Formula & Symmetry & Functional & Result \\
\hline
Cs$_{3}$AsO$_{4}$ (cesium arsenate) & Pnma & r2SCAN & C11 46.6 GPa; C12 24.1 GPa; C13 24.9 GPa; C22 43.8 GPa; C23 22.3 GPa; C33 42.9 GPa \\
C$_{14}$H$_{20}$Cl$_{2}$N$_{2}$Na$_{2}$O$_{7}$S$_{2}$ & C2 & r2SCAN+rVV10 and r2SCAN & C44 8.2 GPa; C55 13.2 GPa; C66 6.7 GPa; C15 0.9 GPa; C25 -0.6 GPa; C35 5.6 GPa \\
Pd$_{2}$AuZn$_{2}$ & P4/mbm & r2SCAN & C11 149 GPa; C12 143 GPa; C13 124 GPa; C33 207 GPa; C44 55.4 GPa; C66 19.2 GPa \\
SrFeF$_{4}$ & C2/c & r2SCAN+U & C46 -2.0 GPa \\
Cs$_{2}$U$_{3}$O$_{8}$(TeO$_{3}$)$_{2}$ & P$\bar{1}$ & r2SCAN & C24 9.4 GPa; C25 1.8 GPa; C26 -1.1 GPa; C34 17.7 GPa; C35 1.8 GPa; C36 7.5 GPa \\
Nd$_{3}$Si$_{2}$S$_{8}$Br & C2/c & r2SCAN & C46 -0.4 GPa \\
Co(O2)F2 & P2/c & r2SCAN+U+rVV10 & C44 27.0 GPa; C55 4.5 GPa; C66 3.2 GPa; C25 -1.6 GPa; C35 0.6 GPa \\
CrPS$_{4}$ (chromium thiophosphate) & C2/m & r2SCAN+rVV10 & C46 0.0 GPa \\
Sc$_{4}$C$_{2}$P & Cmcm & r2SCAN & C44 76.9 GPa; C55 92.2 GPa; C66 102 GPa \\
Sc4Co2In5 & P2/m & r2SCAN & C11 136 GPa; C12 49.9 GPa; C13 48.8 GPa; C22 118 GPa; C23 45.7 GPa; C33 147 GPa \\
SrYAu$_{2}$Zn$_{2}$ & P$\bar{3}$m1 & r2SCAN & C11 116 GPa; C12 71.4 GPa; C13 42.5 GPa; C33 73.9 GPa; C44 14.5 GPa; C14 2.1 GPa \\
Pd5Au6Zn & Cmmm & r2SCAN & C44 59.7 GPa; C55 56.1 GPa; C66 38.8 GPa \\
Sc$_{5}$Au$_{4}$Al & P4/mmm & r2SCAN & C11 141 GPa; C12 86.5 GPa; C13 95.8 GPa; C33 128 GPa; C44 55.6 GPa; C66 61.0 GPa \\
YPdP & Pnma & r2SCAN & C11 163 GPa; C12 82.6 GPa; C13 75.8 GPa; C22 216 GPa; C23 102 GPa; C33 223 GPa \\
inverse spinel zinc orthostannate & P4$_{1}$22 & r2SCAN & C11 264 GPa; C12 97.2 GPa; C13 134 GPa; C33 222 GPa; C44 83.4 GPa; C66 44.0 GPa \\
Co$_{2}$Ni$_{8}$Zn & C2/m & r2SCAN & C46 -8.7 GPa \\
SrPd$_{6}$As$_{4}$ & P$\bar{6}$m2 & r2SCAN & C11 172 GPa; C12 121 GPa; C13 101 GPa; C33 162 GPa; C44 28.5 GPa \\
Ba$_{3}$Cu$_{2}$Si$_{4}$ & C2/m & r2SCAN & C11 96.3 GPa; C12 35.8 GPa; C13 33.8 GPa; C22 93.8 GPa; C23 39.2 GPa; C33 98.6 GPa \\
LaSbO$_{4}$ (lanthanum orthoantimonate) & C2/c & r2SCAN & C11 278 GPa; C12 73.0 GPa; C13 110 GPa; C22 178 GPa; C23 99.0 GPa; C33 227 GPa \\
MgCoZn$_{12}$ & C2/m & r2SCAN & C46 -0.5 GPa \\
PbGe(PO$_{4}$)$_{2}$ & C2/c & r2SCAN & C44 67.6 GPa; C55 39.9 GPa; C66 50.1 GPa; C15 13.8 GPa; C25 -3.2 GPa; C35 -2.0 GPa \\
Ba3Al2S6 & C2/c & r2SCAN+rVV10 & C11 98.9 GPa; C12 20.7 GPa; C13 17.7 GPa; C22 75.4 GPa; C23 28.9 GPa; C33 54.5 GPa \\
La$_{6}$Bi$_{3}$Sb$_{2}$Se & C2/m & r2SCAN+rVV10 & C11 133 GPa; C12 18.3 GPa; C13 21.8 GPa; C22 99.5 GPa; C23 55.4 GPa; C33 94.9 GPa \\
tetragonal silver cadmium iodide & I$\bar{4}$2m & r2SCAN+rVV10 and r2SCAN & C11 21.8 GPa; C12 15.1 GPa; C13 16.9 GPa; C33 22.3 GPa; C44 8.2 GPa; C66 6.9 GPa \\